First-principles data

Task: estimate the r2SCAN+rVV10 with HSE06 band edges result for Se_Te in RhGeTe3 [No. 148] (defect formation energy minimized over growth conditions).
Answer: formation energy ΔE_f with the Fermi level at the center of the bandgap 0.27 eV

Q: What does HSE06 with spin–orbit coupling give for n-type carriers in Ti7Sn3O20 [No. 65]?
A: The Seebeck coefficient at 600 K and a carrier concentration of 1e+18 cm⁻³ is -611 μV/K, the Seebeck coefficient at 600 K and a carrier concentration of 1e+19 cm⁻³ is -414 μV/K, the Seebeck coefficient at 600 K and a carrier concentration of 1e+20 cm⁻³ is -222 μV/K and the Seebeck coefficient at 600 K and a carrier concentration of 1e+21 cm⁻³ is -78 μV/K.